We ran DFT (LDA) on GaAlSb2 (space group R3m, no. 160) and found that its unit cell volume (hexagonal axes) is 336.0 Å³ and its number of atoms in the cell is 12.
When NaTlTe2 (space group I-42d) is calculated with DFT-PBE, the unit cell volume (16 atoms) is 664.8 Å³.
We ran PET-OMat-S (machine-learned potential) on Sr2Ba3CaN2Sb2 (space group Fmmm, no. 69) and found that its unit cell volume is 1223 Å³ and its number of formula units Z is 4.
We ran DFT-PBEsol on BaCuAgO2 (space group C2/c, no. 15) and found that its unit cell volume is 341.0 Å³ and its number of formula units Z is 4.
When Sr4Sb2S (space group I-42d, no. 122) is calculated with r2SCAN+rVV10, the unit cell volume (Z = 4) is 917.8 Å³.
When Y4PtZn3 (space group Im-3m, no. 229) is calculated with DFT (r2SCAN), the unit cell volume is 352.3 Å³, the number of atoms in the cell is 16 and the volume per atom is 22.02 Å³.
We ran SevenNet-l3i5 (machine-learned potential) on LiZr4TiGe4 (space group P4/m, no. 83) and found that its unit cell volume is 188.4 Å³ and its number of formula units Z is 1.
When SrNbWO6 (space group P21/m, no. 11) is calculated with DFT (r2SCAN), the unit cell volume (Z = 4) is 469.1 Å³.
We ran HSEsol on Sr2ZnBiAs (space group Cmc21, no. 36) and found that its unit cell volume is 602.3 Å³ and its number of formula units Z is 4.
When K2MgMnCl6 (space group R-3m) is calculated with r2SCAN+U+rVV10, the unit cell volume (hexagonal axes, 60 atoms) is 1499 Å³.
When AgAu8In3 (space group R3m, no. 160) is calculated with DFT-PBEsol, the unit cell volume (hexagonal axes) is 699.2 Å³ and the number of atoms in the cell is 36.
When Ti2MnIr2PdAl2 (space group P-4m2, no. 115) is calculated with PET-OMat-S (machine-learned potential), the unit cell volume (8 atoms) is 112.9 Å³ and the volume per atom is 14.11 Å³.